First-principles data

| Formula | Space group | Functional | Result |
|---|---|---|---|
| PdP4S5 | Cm | r2SCAN+rVV10 | lowest optic-mode frequency ω_opt,min 58 cm^-1; max. Gamma-point phonon frequency (incl. LO/TO splitting) 502 cm^-1 |
| P2 S6 Tl2 | Immm, orthorhombic | r2SCAN+rVV10 | lowest optic-mode frequency ω_opt,min 26 cm^-1; max. Gamma-point phonon frequency (incl. LO/TO splitting) 669 cm^-1; Tl vibrational wavenumber (in phase with its own images) 39 cm^-1 |
| Cl6 Cs2 Ge1 Sn1 | R3m, rhombohedral | r2SCAN+rVV10 | lowest optic-mode frequency ω_opt,min -26 cm^-1; max. Gamma-point phonon frequency (incl. LO/TO splitting) 287 cm^-1 |
| PbI2 | Pnnm | r2SCAN+rVV10 | lowest optic-mode frequency ω_opt,min 21 cm^-1; highest phonon frequency 126 cm^-1 |